Simulation summary

DFT-PBEsol predicts that ordered Sr0.5Ca0.5Pt2Sb2 (P4mm) (+4.5% (001) biaxial strain) has an average in-plane stress (tensile positive) of 3.415 GPa.